DFT results

Zr2NiAs2 (space group P-6m2) by GGA-PBEsol -> total magnetic moment 0.00 μB/formula unit
V6CoGa4 (space group P4/mmm, No. 123) by DFT-LDA -> total magnetic moment 0.00 μB/formula unit